DFT results

Calculations on Pd5PtCu6 (Cmmm) with DFT (r2SCAN) yield a number of 4d electrons per palladium atom in filled states of 9.5, a band center ε_4d − E_F of occupied Pd states of -2.38 eV, a number of 5d electrons per platinum atom in filled states of 9.2, a band center ε_5d − E_F of occupied Pt states of -2.71 eV, a number of 3d electrons per copper atom in filled states of 9.7 and a band center ε_3d − E_F of occupied Cu states of -2.00 eV. With r2SCAN+U, we obtain for GaO3V (Cmcm) a number of 2p electrons per oxygen atom in filled states of 5.0 and a normalized first moment of the occupied O 2p projected density of states about the VBM of -4.10 eV. Calculations on Ga4Ir3La2Rh (P-4m2) with DFT (r2SCAN) yield a number of 5d electrons per lanthanum atom in filled states of 1.9, a band center ε_5d − E_F of occupied La states of -2.97 eV, a number of 4f electrons per lanthanum atom in filled states of 0.2, a band center ε_4f − E_F of occupied La states of -1.99 eV, a number of 4d electrons per rhodium atom in filled states of 8.4 and a band center ε_4d − E_F of occupied Rh states of -2.48 eV. Calculations on Mo4Ta3Ti2 (P-3m1) with DFT (r2SCAN) yield a number of 3d electrons per titanium atom in filled states of 2.8, a band center ε_3d − E_F of occupied Ti states of -1.46 eV, a number of 5d electrons per tantalum atom in filled states of 4.0, a band center ε_5d − E_F of occupied Ta states of -1.95 eV, a number of 4d electrons per molybdenum atom in filled states of 5.4 and a band center ε_4d − E_F of occupied Mo states of -1.89 eV. With DFT (r2SCAN), we obtain for Cr4TaZr (F-43m) a number of 4d electrons per zirconium atom in filled states of 3.1, a band center ε_4d − E_F of occupied Zr states of -2.14 eV, a number of 5d electrons per tantalum atom in filled states of 3.9, a band center ε_5d − E_F of occupied Ta states of -2.09 eV, a number of 3d electrons per chromium atom in filled states of 5.2 and a band center ε_3d − E_F of occupied Cr states of -1.90 eV. With DFT (r2SCAN), we obtain for AgZn6Ga8 (R-3) a number of 4d electrons per silver atom in filled states of 9.6, a band center ε_4d − E_F of occupied Ag states of -5.99 eV, a number of 3d electrons per zinc atom in filled states of 10, a band center ε_3d − E_F of occupied Zn states of -7.82 eV, a number of 4s electrons per gallium atom in filled states of 1.3 and a band center ε_4s − E_F of occupied Ga states of -6.05 eV. With DFT (r2SCAN), we obtain for In9Ni4Sc11 (Cmmm) a number of 5p electrons per indium atom in filled states of 2.5 and a band center ε_5p − E_F of occupied In states of -2.62 eV. Calculations on Al2Pt2RhZnZr3 (Amm2) with DFT (r2SCAN) yield a number of 3d electrons per zinc atom in filled states of 9.9, a band center ε_3d − E_F of occupied Zn states of -7.23 eV, a number of 3p electrons per aluminum atom in filled states of 2.3 and a band center ε_3p − E_F of occupied Al states of -3.08 eV.